{"compound": "tetragonal V₇BaO₉", "space_group": "#123", "method": "HSE06", "sizes of the largest moments within atomic spheres (V) [μB]": 1.49}
{"compound": "Ca2Ag3Ga4Al", "space_group": "P-4m2", "method": "r2SCAN", "absorption of a small sphere in water (400 to 700 nm) [μm²/μm³]": 23, "absorption of a small sphere in water (700 to 1350 nm) [μm²/μm³]": 4.4}
{"compound": "Ag2SiTe3", "space_group": "Cc", "method": "r2SCAN+rVV10", "computed least direct gap [eV]": 0.71, "computed band gap with spin-orbit coupling [eV]": 0.56}
{"compound": "triclinic TiAlCa₂Si₂O₉F", "space_group": "#1", "method": "r2SCAN", "elastic constant (C45) [GPa]": 19.8, "elastic constant (C46) [GPa]": 13.0, "elastic constant (C56) [GPa]": 15.0}
{"compound": "rhombohedral InTl₂SbBr₆", "space_group": "#146", "method": "r2SCAN shifted to the HSE06 gap + spin-orbit coupling", "computed onset above band gap [eV]": 0.03, "onset of direct absorption at 10 per μm [eV]": 2.56, "direct absorption at 589 nm [per μm]": 0.00, "efficiency of an ideal solar cell 0.5 μm thick by direct absorption [%]": 18.9}
{"compound": "orthorhombic Ga₁₈FeNb₄Mg", "space_group": "#65", "method": "r2SCAN", "largest atomic moment [μB]": 2.91, "magnetisation [T]": 0.09, "size of the spin polarisation at Fermi level [%]": 3, "lead of parallel spins over the best other order [meV per magnetic atom]": 5}
{"compound": "monoclinic GaCu₃Y₂", "space_group": "#8", "method": "HSE06", "remark": "doubtful: it includes the strain energy of another functional's geometry", "formation energy [eV/atom]": -0.40}
{"compound": "cubic PdMg₆O₈", "space_group": "#225", "method": "r2SCAN shifted to the HSE06 gap", "onset of direct absorption at 10 per μm [eV]": 4.68, "direct absorption at 589 nm [per μm]": 0.00, "efficiency of an ideal solar cell 0.5 μm thick by direct absorption [%]": 0.0}
{"compound": "(105) tetragonal Lu₂PbO₂ surface", "space_group": "#139", "method": "r2SCAN", "work function [eV]": 3.65}
{"compound": "tetragonal In₆ZnSr", "space_group": "#123", "method": "r2SCAN", "width of hyperbolic range [eV]": 0.00, "mean interband ε2 from 800 to 2500 nm": 40}
{"compound": "monoclinic MnCoNiTe₃", "space_group": "#11", "method": "r2SCAN+rVV10", "sizes of spin moments (with spin-orbit coupling, Ni) [μB]": 0.45, "sizes of spin moments (with spin-orbit coupling, Co) [μB]": 1.81, "sizes of spin moments (with spin-orbit coupling, Mn) [μB]": 3.83}
{"compound": "CsLaTe2", "space_group": "R-3m", "system": "compare: mixture", "method": "RPBE against the same mixture relaxed again", "energy in RPBE above the mixture of its competing phases [meV per atom]": -130}
{"compound": "trigonal ZnBa₂H₆", "space_group": "#164", "system": "-1.2% biaxial strain in the (0001) plane", "method": "PBEsol", "lowest optical phonon at the zone centre (negative if imaginary) [cm⁻¹]": 100.4, "mean electronic relative permittivity": 6.345, "long-wavelength refractive index (mean over directions)": 2.519, "birefringence (extraordinary less ordinary index)": -0.077}
{"compound": "orthorhombic Al₂Rb₂Si₃O₁₀", "space_group": "#43", "method": "r2SCAN", "highest polar longitudinal frequency [cm-1]": 1135}
{"compound": "Sr2BrClF2", "space_group": "P4mm", "method": "HSE06", "computed least direct gap [eV]": 6.88, "computed band gap with spin-orbit coupling [eV]": 6.73, "computed least direct gap with spin-orbit coupling [eV]": 6.73}
{"compound": "monoclinic La₄GeSb", "space_group": "#11", "method": "r2SCAN", "volume [Å³/atom]": 33.1}